Simulation summary

* CoB (Pnma): DFT (PBEsol) cell volume V 60.14 Å³, number of formula units Z 4, volume per atom 7.518 Å³
* monoclinic O2Zr (#14): PET-OMAD-S (machine-learned potential) cell volume V (Z = 4) 139.3 Å³